Computed values

CeMg2Si2-type BaPd2As2 was studied in PBE+U, where its unit cell volume (5 atoms) equals 112.4 Å³ and its volume per atom equals 22.49 Å³.

Within r²SCAN, Cs3NbO4 (space group P21/m) is found to have a conventional cell volume of 403.5 Å³, a number of formula units Z of 2 and a volume per atom of 25.22 Å³.

Within r²SCAN, Nb4Mo2Ge3C3 (space group C2/c) is found to have a conventional cell volume (48 atoms) of 669.6 Å³.

WMo3Ag2Pt2 (space group Pmm2) was studied in GGA-PBEsol, where its conventional cell volume equals 122.2 Å³, its number of formula units Z equals 1 and its volume per atom equals 15.28 Å³.

RbSm2CuSe4 (space group Cmcm) was studied in GGA-PBEsol, where its unit cell volume equals 844.8 Å³ and its number of atoms in the cell equals 32.

TiNb14Sn (space group P4/mmm) was studied in r²SCAN, where its unit cell volume equals 291.2 Å³ and its number of atoms in the cell equals 16.

Within LDA, LuWN3 (space group C2/c) is found to have a unit-cell volume (40 atoms) of 566.8 Å³.

As4Te3 (space group R-3m) was studied in rev-vdW-DF2, where its unit cell volume (hexagonal axes, 21 atoms) equals 545.0 Å³.

Na2Ir3O9 (space group Cmcm) was studied in r²SCAN, where its volume of the unit cell (Z = 4) equals 675.4 Å³ and its volume per atom equals 12.06 Å³.

Within GGA-PBEsol, Zr3P4 (space group I-43d) is found to have a volume of the conventional unit cell of 473.6 Å³ and a number of atoms in the cell of 28.

Within PET-OMAD-S (machine-learned potential), Hf3Ti4N7 (space group C2/m) is found to have a cell volume V of 287.6 Å³ and a number of formula units Z of 2.

wurtzite SiGe (space group P63mc) was studied in r²SCAN, where its unit-cell volume equals 85.13 Å³ and its number of formula units Z equals 2.

Within r²SCAN, Y3CuSnSe7 (space group P63) is found to have a unit cell volume (24 atoms) of 587.3 Å³.

LaH2F (space group P6/mmm) was studied in SevenNet-l3i5 (machine-learned potential), where its volume of the conventional unit cell equals 66.91 Å³, its number of atoms in the cell equals 4 and its volume per atom equals 16.73 Å³.

NbCr7 (space group I4/mmm) was studied in r²SCAN, where its cell volume equals 194.8 Å³ and its number of formula units Z equals 2.

Within r²SCAN+U, K2LiMnF6 (space group I4/mmm) is found to have a unit-cell volume (Z = 2) of 255.0 Å³.